With r2SCAN meta-GGA, we obtain for a neutral vacancy on the Ag sublattice (site 3 of 4) in Ag9 Al2 Sn1 (P4/mmm, no. 123) (24-atom simulation cell, with respect to the elemental phases) a formation energy of 0.83 eV.

Calculations on the Ag1 Zr5 (101) surface (P4/mmm, no. 123) (t_film = 6.1 Å) with v2-sregTM yield a work function of 3.56 eV.

Calculations on non-crystalline 22Al₂O₃–36.6SiO₂–32.9HfO₂–8.5TiO₂ (mol%) with r²SCAN with HSE06's shift (remark: a learned potential made the glass) yield a refractive index at 633 nm of 1.751.

With r2SCAN meta-GGA, we obtain for Cu3 Pd4 Sb1 (Pmma, no. 51) a plasma frequency of 4.47 eV, a rms Fermi velocity of 5.84 ×10⁵ m/s, a resistivity times mean free path of 15.3 ×10⁻¹⁶ Ω m², a lowest plasma frequency of 4.17 eV, a highest plasma frequency of 4.88 eV and a resistivity times mean free path along best axis of 12.5 ×10⁻¹⁶ Ω m².

With r2SCAN meta-GGA, we obtain for Ba1 Ca1 Ga3 (Cmcm, no. 63) a field gradient Vzz (Ba) of -4.42 ×10²¹ V/m², a field gradient's asymmetry (Ba) of 0.60, a quadrupole coupling size (Ba) of 25.2 MHz, a highest NQR line (Ba) of 13.3 MHz, a field gradient Vzz (Ca) of -0.99 ×10²¹ V/m² and a field gradient's asymmetry (Ca) of 0.76.

Calculations on Ir1 O7 P2 (P1̄, no. 2) with r2SCAN meta-GGA yield a bulk over shear modulus of 1.77, a longitudinal sound speed of 5.04 km/s, a transverse sound speed of 2.86 km/s, a mean sound speed of 3.18 km/s, a Debye temperature of 407 K and a minimum lattice thermal conductivity of 1.1 W/(m K).

Calculations on C14 ZrOs₂ with r2SCAN meta-GGA yield a width of hyperbolic range of 0.00 eV and a mean interband ε2 from 800 to 2500 nm of 66.

With r2SCAN meta-GGA, we obtain for Cr7 Se8 (C2/m, no. 12) a bulk modulus of 78 GPa.